DFT results

DFT-r2SCAN gives Hf2Si2PSe (P4/nmm) a formation energy of -0.96 eV/atom. DFT-r2SCAN gives Pd3HgTl2 (P6/mmm, #191) a formation energy of -0.24 eV/atom. r2SCAN+rVV10 predicts that RbSrCaCl5 (Ima2, #46) has a formation energy of -2.71 eV/atom. r2SCAN+rVV10 gives Ba2Ca3Gd2Te8 (P2, #3) a formation energy of -1.81 eV/atom.